DFT results

MgSiSb2 [Pna21] was studied in LDA, where its conventional cell volume equals 473.0 Å³ and its number of formula units Z equals 4.

Within PET-OMat-S (machine-learned potential), TiZrGeSi3 [C222] is found to have a cell volume of 383.8 Å³ and a number of atoms in the cell of 24.

GdNi12B6 [R-3m] was studied in r2SCAN, where its volume of the conventional unit cell (hexagonal axes, 57 atoms) equals 564.3 Å³.

scheelite-type CaMoO4 [I4_1/a] was studied in PBEsol, where its unit cell volume (Z = 4) equals 305.9 Å³.

Within r2SCAN, Ba2Sn [Fm-3m] is found to have a unit cell volume (Z = 4) of 598.1 Å³.

Cs2HgPb [Cmcm] was studied in HSEsol, where its cell volume V (16 atoms) equals 733.8 Å³.

Sc2In2GaN5 [R3m] was studied in r2SCAN, where its conventional cell volume (hexagonal axes) equals 346.1 Å³ and its number of atoms in the cell equals 30.

BaCuBi [P-6m2] was studied in vdW-DF2, where its conventional cell volume equals 103.4 Å³, its number of formula units Z equals 1 and its volume per atom equals 34.45 Å³.